Simulation summary

| formula | space group | case | method | E_form [eV per atom] | expt. |
|---|---|---|---|---|---|
| Bi2O4Sr | R-3m | - | r2SCAN+rVV10 | -1.83 | - |
| Cl3La | Fm-3m | - | PBE | -2.09 | Cl3La (hexagonal, P63/m): formation enthalpy = -1071 kJ/mol, or -2.775 eV/atom |
| BrO7Ra2Si2V | P4bm | - | r2SCAN+U | -3.00 | - |
| Ge2Ni3Pt3Si | P-62m | spin-paired calculation | r2SCAN | -0.46 | - |